Computed values

Formula & Symmetry & Functional & Result \\
\hline
monoclinic gallium(III) selenide & - & HSE06+D3 & unit cell volume 475.4 Å³; number of atoms in the cell 20 \\
Ca2MgH6 & P-3m1 & PBEsol & unit cell volume (Z = 1) 90.42 Å³ \\
MgZn3O4 & P-43m & PET-MAD-S 1.6 (machine-learned potential) & unit cell volume 94.42 Å³; number of formula units Z 1 \\
Fe2Pt5Rh2 & Fmmm, #69 & PBEsol & unit cell volume 504.6 Å³; number of formula units Z 4 \\
lutetium nickel borocarbide (LuNi2B2C) & I4/mmm, #139 & PBE & unit cell volume (12 atoms) 127.1 Å³ \\
Zn19Ta14Te18S4 & P-4m2 & r2SCAN & unit cell volume (Z = 1) 1423 Å³ \\
AlAu2InZn & P3m1, #156 & PBEsol+D3(BJ) & unit cell volume 91.28 Å³; number of formula units Z 1 \\
Cu2Ta3 & I4/mmm, #139 & r2SCAN & unit cell volume (10 atoms) 155.7 Å³; volume per atom 15.57 Å³ \\
As2CaLi4 & C2/m, #12 & r2SCAN & unit cell volume (14 atoms) 250.2 Å³; volume per atom 17.87 Å³ \\
BrC5Cl2I2N & P21/c, #14 & LDA & unit cell volume (44 atoms) 896.8 Å³ \\
L12 Ag3In & - & LDA & unit cell volume (Z = 1) 68.68 Å³; volume per atom 17.17 Å³ \\
U2O2Te & I4/mmm & PBEsol & unit cell volume 182.8 Å³; number of atoms in the cell 10; volume per atom 18.28 Å³ \\